Calculations on CoNiP in Pnma with r²SCAN yield a volume of the conventional unit cell (12 atoms) of 126.7 Å³. Calculations on GaPSe4 in #112 with PBEsol+D3(BJ) (remark: doubtful: it relaxed to a cell whose proportions differ from the given one's by over 8%) yield a volume of the conventional unit cell (12 atoms) of 300.9 Å³. Calculations on Sb2S in P-3m1 with optB86b-vdW yield a volume of the conventional unit cell (Z = 3) of 243.7 Å³ and a volume per atom of 27.08 Å³. With r²SCAN, we obtain for CsNi3In5 in #191 a volume of the conventional unit cell of 236.3 Å³, a number of formula units Z of 1 and a volume per atom of 26.26 Å³. Calculations on cubic Ag2O in #224 with GGA-PBEsol yield a volume of the conventional unit cell of 104.9 Å³, a number of atoms in the cell of 6 and a volume per atom of 17.48 Å³. With r²SCAN+rVV10, we obtain for Ga2B4N5As in Cm a volume of the conventional unit cell of 306.0 Å³ and a number of atoms in the cell of 24. Calculations on BaS3 in #41 with SOGGA yield a volume of the conventional unit cell (16 atoms) of 425.1 Å³ and a volume per atom of 26.57 Å³. With r²SCAN+rVV10, we obtain for zinc-blende SnGe a volume of the conventional unit cell of 228.1 Å³, a number of formula units Z of 4 and a volume per atom of 28.51 Å³. With r²SCAN, we obtain for La2PdAl in P4/mmm (remark: doubtful: it relaxed to a cell whose proportions differ from the given one's by over 8%) a volume of the conventional unit cell (Z = 1) of 104.9 Å³. With optB86b-vdW, we obtain for NaSnN in #186 a volume of the conventional unit cell (Z = 2) of 106.4 Å³. Calculations on RbSr2O6At in R-3 with HSE yield a volume of the conventional unit cell (hexagonal axes) of 531.1 Å³, a number of atoms in the cell of 30 and a volume per atom of 17.70 Å³. With GGA-PBE, we obtain for Zn2CdS3 in Cmc21 a volume of the conventional unit cell (Z = 4) of 527.4 Å³. With GGA-PBEsol, we obtain for Mo2Ti3N5 in #71 a volume of the conventional unit cell (Z = 2) of 191.0 Å³. Calculations on Na5Lu6AuS12 in #5 with HSE yield a volume of the conventional unit cell of 1078 Å³ and a number of formula units Z of 2. With r²SCAN+rVV10, we obtain for cubic GaAs a volume of the conventional unit cell of 180.2 Å³, a number of formula units Z of 4 and a volume per atom of 22.53 Å³. Calculations on CoTa2Ge2 in #12 with r²SCAN yield a volume of the conventional unit cell of 297.6 Å³ and a number of atoms in the cell of 20. With GGA-PBEsol, we obtain for Ta2W4Ga7B in #5 a volume of the conventional unit cell (28 atoms) of 412.6 Å³ and a volume per atom of 14.73 Å³. Calculations on FeTa2F12 in #2 with r²SCAN+U+rVV10 yield a volume of the conventional unit cell of 200.1 Å³ and a number of formula units Z of 1. With r²SCAN+rVV10, we obtain for InTaS3I in #29 a volume of the conventional unit cell of 670.3 Å³ and a number of atoms in the cell of 24. With HSEsol, we obtain for CdIn3Ge3SbO14 in R-3m a volume of the conventional unit cell (hexagonal axes) of 703.6 Å³ and a number of formula units Z of 3. With HSEsol, we obtain for Cd4BeSe5 in #82 a volume of the conventional unit cell (Z = 2) of 503.2 Å³ and a volume per atom of 25.16 Å³. With r²SCAN+rVV10, we obtain for MoVPt2Se8 in #3 (remark: doubtful) a volume of the conventional unit cell (12 atoms) of 258.0 Å³. Calculations on Sc2InB3N6 in #38 with PET-MAD-S 1.6 (machine-learned potential) yield a volume of the conventional unit cell of 249.0 Å³, a number of formula units Z of 2 and a volume per atom of 10.38 Å³. With r²SCAN-L, we obtain for Ga2Al2BSb5 in #160 a volume of the conventional unit cell (hexagonal axes, Z = 3) of 810.1 Å³.